{"formula": "zinc manganese telluride ZnMnTe2", "sg": "Pmmm, No. 47", "xc": "SevenNet-l3i5 (machine-learned potential)", "unit cell volume [Å³]": 94.95, "number of formula units Z": 1}
{"formula": "Ta-Nb-Ru-Cu compound Ta2NbRu2Cu", "sg": "P4mm, No. 99", "xc": "DFT-HSE06", "unit cell volume [Å³]": 92.86, "number of atoms in the cell": 6}